Simulation summary

When Na₂NbSbO₆ in No. 14 is calculated with DFT-r2SCAN, the electronic part of the relative permittivity (εel) is 4.35, the frequency of the lowest-lying optic mode at the zone centre is 106 1/cm, the top of the phonon spectrum at Γ with the LO–TO correction applied is 880 1/cm and the mean polar phonon frequency is 214 1/cm. When Cs₂AgBSe₄ in No. 5 is calculated with r2SCAN+rVV10, the density ρ is 4.50 g/cm3 and the cohesive energy is 3.44 eV atom⁻¹.